Calculated properties

Within r2SCAN+rVV10, chromatite (CaCrO4) is found to have a conventional cell volume (Z = 4) of 322.3 Å³.

Within PET-MAD-S 1.6 (machine-learned potential), tetragonal TaMoC2 (space group P4/mmm) is found to have a volume of the conventional unit cell (Z = 1) of 42.94 Å³ and a volume per atom of 10.74 Å³.

Within r2SCAN+rVV10, tetragonal CdZnS2 (space group I-42d) is found to have a volume of the conventional unit cell of 351.7 Å³ and a number of atoms in the cell of 16.

Within HSEsol, triclinic Cu8In4Al4Te15S (space group P1) is found to have a conventional cell volume of 879.4 Å³ and a number of atoms in the cell of 32.

rhombohedral Mn2PI (space group R-3m) was studied in PET-OMat-S (machine-learned potential), where its unit cell volume (hexagonal axes, 12 atoms) equals 225.6 Å³ and its volume per atom equals 18.80 Å³.

cubic CaCu3Ge4O12 (space group Im-3) was studied in r2SCAN+U, where its cell volume V equals 376.4 Å³ and its number of atoms in the cell equals 40.

Within LDA, VClBr3 (space group Pmn21) is found to have a unit cell volume (10 atoms) of 286.6 Å³.

Within mBEEF, orthorhombic KY2F7 (space group Cmmm) is found to have a unit-cell volume (20 atoms) of 342.1 Å³.

rhombohedral TiS2 (space group R-3m) was studied in rev-vdW-DF2, where its volume of the unit cell (hexagonal axes) equals 185.9 Å³ and its number of formula units Z equals 3.

Within r2SCAN+rVV10, Na3Ba2Th3F18 (space group Im-3m) is found to have a volume of the unit cell of 1546 Å³ and a number of formula units Z of 4.

tetragonal ScNbO4 (space group P-4m2) was studied in PBE, where its unit cell volume (6 atoms) equals 64.62 Å³.

monoclinic ZnH4O2Br2 (space group C2/m) was studied in r2SCAN, where its unit cell volume equals 254.6 Å³ and its number of formula units Z equals 2.

Within PET-MAD-S 1.6 (machine-learned potential), Ir2ZnGa (space group Fm-3m) is found to have a volume of the unit cell of 216.2 Å³ and a number of atoms in the cell of 16.

Within r2SCAN+rVV10, PbGeAsO6 (space group P312) is found to have a volume of the conventional unit cell of 104.6 Å³, a number of formula units Z of 1 and a volume per atom of 11.62 Å³.

Within MACE-MPA-0 (machine-learned potential), CsRbThGeS4 (space group P2/m) is found to have a unit-cell volume (8 atoms) of 240.0 Å³.

rhombohedral SiSn (space group R-3m) was studied in r2SCAN, where its unit-cell volume (hexagonal axes) equals 325.0 Å³, its number of formula units Z equals 6 and its volume per atom equals 27.08 Å³.

Within PET-OMat-S (machine-learned potential), rhombohedral CrNbCN (space group R3m) is found to have a cell volume V (hexagonal axes) of 121.6 Å³ and a number of formula units Z of 3.

monoclinic ZrVSe2Te2 (space group Pm) was studied in r2SCAN+rVV10, where its volume of the unit cell equals 155.3 Å³ and its number of atoms in the cell equals 6.

Within PBEsol, Hf3Ag2 (space group I4/mmm) is found to have a unit cell volume of 193.3 Å³ and a number of atoms in the cell of 10.

orthorhombic NbMnP (space group Pnma) was studied in CHGNet 0.3.0 (machine-learned potential), where its cell volume V (12 atoms) equals 158.0 Å³.

B1 MgSe was studied in r2SCAN, where its unit cell volume (8 atoms) equals 163.9 Å³.

Within r2SCAN+rVV10, orthorhombic RbHgScF6 (space group Amm2) is found to have a unit-cell volume of 334.4 Å³ and a number of atoms in the cell of 18.

triclinic Ac4Cu3IrO12 (space group P-1) was studied in r2SCAN, where its volume of the unit cell (20 atoms) equals 253.4 Å³.

Within r2SCAN, double perovskite Ba2ErSbO6 is found to have a unit-cell volume of 592.0 Å³ and a number of atoms in the cell of 40.